{"formula": "orthorhombic BeZr4SiB6", "sg": "Pmm2", "xc": "r2SCAN", "net magnetisation [μB per formula unit]": 0.00}
{"formula": "FeIr7", "sg": "Fm-3m", "xc": "HSE06", "remark": "not the ground state", "magnetic moment per formula unit [μB]": 4.98}